crystal  space group  theory  result
Cu10La12O31  C2  r2SCAN  Bader partial charge averaged over La sites 2.14 e; Bader partial charge averaged over Cu sites 1.16 e; Bader partial charge averaged over O sites -1.20 e
FeGe2PdY  I-4m2  r2SCAN  Bader partial charge averaged over Y sites 1.74 e; Bader partial charge averaged over Fe sites 0.29 e; Bader partial charge averaged over Pd sites -0.79 e; Bader partial charge averaged over Ge sites -0.61 e
GaRh4Sc3  R-3m  r2SCAN  Bader partial charge averaged over Sc sites 1.57 e; Bader partial charge averaged over Rh sites -1.25 e; Bader partial charge averaged over Ga sites 0.27 e
Au2LaSi2Y  P-3m1  r2SCAN  Bader partial charge averaged over La sites 1.63 e; Bader partial charge averaged over Y sites 1.84 e; Bader partial charge averaged over Au sites -1.44 e; Bader partial charge averaged over Si sites -0.30 e
LaMg2Y3  P4/mmm  r2SCAN  Bader partial charge averaged over La sites 0.01 e; Bader partial charge averaged over Y sites 0.64 e; Bader partial charge averaged over Mg sites -0.96 e
AlAuCa  P4/nmm  r2SCAN  Bader partial charge averaged over Ca sites 1.38 e; Bader partial charge averaged over Au sites -2.89 e; Bader partial charge averaged over Al sites 1.51 e
B4Ca2Ir3Rh3  P2/m  r2SCAN  Bader partial charge averaged over Ca sites 1.39 e; Bader partial charge averaged over Rh sites -0.36 e; Bader partial charge averaged over Ir sites -0.59 e; Bader partial charge averaged over B sites 0.02 e
Ag3CsDy2Te5  Cmcm  r2SCAN+rVV10  Bader partial charge averaged over Cs sites 0.77 e; Bader partial charge averaged over Ag sites 0.12 e; Bader partial charge averaged over Dy sites 1.78 e; Bader partial charge averaged over Te sites -0.94 e
C22H38Cl2O8P2Pt  P-1  r2SCAN+rVV10  Bader partial charge averaged over Pt sites 0.23 e; Bader partial charge averaged over H sites 0.04 e; Bader partial charge averaged over C sites 0.21 e; Bader partial charge averaged over P sites 1.91 e; Bader partial charge averaged over O sites -1.16 e; Bader partial charge averaged over Cl sites -0.51 e
CeLi2Rb2Te4  C2/m  r2SCAN+rVV10  Bader partial charge averaged over Rb sites 0.79 e; Bader partial charge averaged over Li sites 0.87 e; Bader partial charge averaged over Ce sites 1.71 e; Bader partial charge averaged over Te sites -1.26 e
AuGdPb  F-43m  r2SCAN  Bader partial charge averaged over Gd sites 1.64 e; Bader partial charge averaged over Au sites -1.34 e; Bader partial charge averaged over Pb sites -0.30 e
As2BaCdRb2  Pmc21  r2SCAN+rVV10  Bader partial charge averaged over Rb sites 0.70 e; Bader partial charge averaged over Ba sites 1.28 e; Bader partial charge averaged over Cd sites 0.28 e; Bader partial charge averaged over As sites -1.48 e
AuPt5V4  P4/mmm  r2SCAN  Bader partial charge averaged over V sites 1.16 e; Bader partial charge averaged over Pt sites -0.92 e; Bader partial charge averaged over Au sites -0.06 e
La5O12Ti2  C2/m  r2SCAN  Bader partial charge averaged over La sites 2.16 e; Bader partial charge averaged over Ti sites 2.32 e; Bader partial charge averaged over O sites -1.29 e
Rb2S4Zn3  Ibam  r2SCAN  Bader partial charge averaged over Rb sites 0.83 e; Bader partial charge averaged over Zn sites 0.92 e; Bader partial charge averaged over S sites -1.11 e
Co2La2Zn3  C2/m  r2SCAN  Bader partial charge averaged over La sites 1.21 e; Bader partial charge averaged over Co sites -0.70 e; Bader partial charge averaged over Zn sites -0.34 e
ILi3Ni3O8  R-3m  r2SCAN+U  Bader partial charge averaged over Li sites 0.91 e; Bader partial charge averaged over Ni sites 1.30 e; Bader partial charge averaged over I sites 3.57 e; Bader partial charge averaged over O sites -1.27 e
CaScSn6  P4/mmm  r2SCAN  Bader partial charge averaged over Ca sites 1.34 e; Bader partial charge averaged over Sc sites 1.44 e; Bader partial charge averaged over Sn sites -0.46 e
C6H9ClN2O2  C2/c  r2SCAN+rVV10  Bader partial charge averaged over C sites 0.40 e; Bader partial charge averaged over H sites 0.23 e; Bader partial charge averaged over O sites -1.02 e; Bader partial charge averaged over N sites -0.87 e; Bader partial charge averaged over Cl sites -0.73 e
Sc2Ni2Cu  C2/c  r2SCAN  Bader partial charge averaged over Sc sites 1.51 e; Bader partial charge averaged over Ni sites -1.11 e; Bader partial charge averaged over Cu sites -0.80 e
Sc4InN2S  P-6m2  r2SCAN  Bader partial charge averaged over Sc sites 1.66 e; Bader partial charge averaged over In sites -1.18 e; Bader partial charge averaged over N sites -2.02 e; Bader partial charge averaged over S sites -1.42 e
TaW3Mo8  Immm  r2SCAN  Bader partial charge averaged over Ta sites 0.70 e; Bader partial charge averaged over W sites -0.15 e; Bader partial charge averaged over Mo sites -0.03 e
CdHIS  Pmn21  r2SCAN+rVV10  Bader partial charge averaged over Cd sites 0.98 e; Bader partial charge averaged over H sites 0.05 e; Bader partial charge averaged over S sites -0.51 e; Bader partial charge averaged over I sites -0.51 e
BaS5Sn2  Pccn  r2SCAN+rVV10  Bader partial charge averaged over Ba sites 1.54 e; Bader partial charge averaged over Sn sites 1.64 e; Bader partial charge averaged over S sites -0.96 e
Rb2ZrS4  Pbca  r2SCAN+rVV10  Bader partial charge averaged over Rb sites 0.82 e; Bader partial charge averaged over Zr sites 2.16 e; Bader partial charge averaged over S sites -0.95 e
MgNiIn2  Cmcm  r2SCAN  Bader partial charge averaged over Mg sites 1.55 e; Bader partial charge averaged over Ni sites -1.10 e; Bader partial charge averaged over In sites -0.22 e
NaP5  Pnma  r2SCAN  Bader partial charge averaged over Na sites 0.86 e; Bader partial charge averaged over P sites -0.17 e
Pt9RhY2  P4/mmm  r2SCAN  Bader partial charge averaged over Y sites 1.80 e; Bader partial charge averaged over Rh sites 0.33 e; Bader partial charge averaged over Pt sites -0.44 e
Mo3Cr3Si2  R32  r2SCAN  Bader partial charge averaged over Mo sites 0.03 e; Bader partial charge averaged over Cr sites 0.45 e; Bader partial charge averaged over Si sites -0.73 e
Sc3As  Pnma  r2SCAN  Bader partial charge averaged over Sc sites 0.76 e; Bader partial charge averaged over As sites -2.27 e
Na4Sc3AlTe8  R-3m  r2SCAN+rVV10  Bader partial charge averaged over Na sites 0.85 e; Bader partial charge averaged over Sc sites 1.71 e; Bader partial charge averaged over Al sites 1.91 e; Bader partial charge averaged over Te sites -1.31 e
NiRuTi4  P4/mmm  r2SCAN  Bader partial charge averaged over Ti sites 0.78 e; Bader partial charge averaged over Ni sites -1.45 e; Bader partial charge averaged over Ru sites -1.67 e